compound, symmetry, method, result
Ba4Pd, C2/c, r2SCAN+rVV10, energy above hull 0.0 meV/atom; cohesive energy 2.93 eV/atom; density 4.07 g/cm³
In2PPt8, P4/mmm, DFT-r2SCAN, field gradient Vzz (In) 0.92 ×10²¹ V/m²; field gradient's asymmetry (In) 0.00; quadrupole coupling size (In) 17.1 MHz; highest NQR line (In) 2.86 MHz; field gradient Vzz (P) 0.97 ×10²¹ V/m²; field gradient's asymmetry (P) 0.00